Calculated properties

At the r²SCAN level, NaSH·H2O in Cc shows a max. k_t² of 14.0 %, a maximum longitudinal piezoelectric constant e33 of 0.44 C/m2, a highest e31,f of a substrate-clamped film of 0.42 C/m2, a highest thin-film figure of merit for energy harvesting (e31,f²/ε) of 4.3 GPa and a maximum thickness-shear electromechanical coupling coefficient k² of 16.3 %.
At the r2SCAN+rVV10 level, Ba3HBr5 in Amm2 shows a max. k_t² of 6.0 %, a maximum longitudinal piezoelectric strain coefficient of 15.0 pC/N, a maximum longitudinal piezoelectric constant e33 of 0.56 C/m2, a largest g33 over all crystal orientations of 149.7 mV m/N, a hydrostatic piezoelectric strain constant of 8.2 pC/N and a largest shear piezoelectric strain constant of 31.3 pC/N.
According to r²SCAN, RbNbB2O6 in Pmn2_1 has a max. k_t² of 0.7 %, a maximum longitudinal piezoelectric strain coefficient of 2.0 pC/N, a maximum longitudinal piezoelectric constant e33 of 0.30 C/m2, a highest e31,f of a substrate-clamped film of 0.58 C/m2, a largest g33 over all crystal orientations of 21.0 mV m/N and a highest thin-film figure of merit for energy harvesting (e31,f²/ε) of 3.6 GPa.
According to r²SCAN, Li4Al3Ge3O12Cl in P-43n has a max. k_t² of 1.1 %, a maximum longitudinal piezoelectric strain coefficient of 2.9 pC/N, a maximum longitudinal piezoelectric constant e33 of 0.24 C/m2, a highest e31,f of a substrate-clamped film of 0.21 C/m2, a largest g33 over all crystal orientations of 60.5 mV m/N and a highest thin-film figure of merit for energy harvesting (e31,f²/ε) of 0.9 GPa.
According to r2SCAN+rVV10, Na2InAlS4 in I-4 has a max. k_t² of 7.7 %, a maximum longitudinal piezoelectric constant e33 of 0.57 C/m2, a highest e31,f of a substrate-clamped film of 1.30 C/m2, a highest thin-film figure of merit for energy harvesting (e31,f²/ε) of 19.3 GPa, a hydrostatic piezoelectric strain constant of 0.0 pC/N and a maximum thickness-shear electromechanical coupling coefficient k² of 37.4 %.
At the r2SCAN+rVV10 level, K3AgBr4 in R3m shows a max. k_t² of 2.5 %, a maximum longitudinal piezoelectric strain coefficient of 7.5 pC/N, a maximum longitudinal piezoelectric constant e33 of 0.20 C/m2, a largest g33 over all crystal orientations of 172.5 mV m/N, a hydrostatic piezoelectric strain constant of 11.1 pC/N and a largest shear piezoelectric strain constant of 16.1 pC/N.
At the r²SCAN level, BaW2TeO9 in P2_1 shows a max. k_t² of 3.3 %, a maximum longitudinal piezoelectric strain coefficient of 9.9 pC/N, a maximum longitudinal piezoelectric constant e33 of 0.87 C/m2, a highest e31,f of a substrate-clamped film of 0.59 C/m2, a largest g33 over all crystal orientations of 48.1 mV m/N and a highest thin-film figure of merit for energy harvesting (e31,f²/ε) of 1.6 GPa.
At the r2SCAN+rVV10 level, RbBaBr3 in R3c shows a max. k_t² of 0.2 %, a maximum longitudinal piezoelectric constant e33 of 0.04 C/m2, a highest e31,f of a substrate-clamped film of 0.09 C/m2, a highest thin-film figure of merit for energy harvesting (e31,f²/ε) of 0.2 GPa, a hydrostatic piezoelectric strain constant of 3.2 pC/N and a minimum principal piezoelectric strain coefficient for a field along the polar axis of -3.9 pC/N.
At the r²SCAN level, tetragonal Na2ZnSnS4 shows a max. k_t² of 4.9 %, a maximum longitudinal piezoelectric constant e33 of 0.45 C/m2, a highest e31,f of a substrate-clamped film of 0.86 C/m2, a highest thin-film figure of merit for energy harvesting (e31,f²/ε) of 9.2 GPa, a hydrostatic piezoelectric strain constant of 0.0 pC/N and a maximum thickness-shear electromechanical coupling coefficient k² of 21.5 %.
At the r2SCAN+rVV10 level, K2BaBr4 in I-42d shows a max. k_t² of 0.2 %, a maximum longitudinal piezoelectric strain coefficient of 4.4 pC/N, a maximum longitudinal piezoelectric constant e33 of 0.07 C/m2, a highest e31,f of a substrate-clamped film of 0.09 C/m2, a largest g33 over all crystal orientations of 69.7 mV m/N and a highest thin-film figure of merit for energy harvesting (e31,f²/ε) of 0.1 GPa.
According to r²SCAN, K2TcH9 in P-62m has a max. k_t² of 1.1 %, a maximum longitudinal piezoelectric strain coefficient of 9.1 pC/N, a maximum longitudinal piezoelectric constant e33 of 0.15 C/m2, a highest e31,f of a substrate-clamped film of 0.23 C/m2, a largest g33 over all crystal orientations of 137.0 mV m/N and a highest thin-film figure of merit for energy harvesting (e31,f²/ε) of 0.8 GPa.
According to r²SCAN, Ca3Ga3TaSi2O14 in P321 has a max. k_t² of 0.1 %, a maximum longitudinal piezoelectric strain coefficient of 2.7 pC/N, a maximum longitudinal piezoelectric constant e33 of 0.21 C/m2, a highest e31,f of a substrate-clamped film of 1.41 C/m2, a largest g33 over all crystal orientations of 12.1 mV m/N and a highest thin-film figure of merit for energy harvesting (e31,f²/ε) of 10.9 GPa.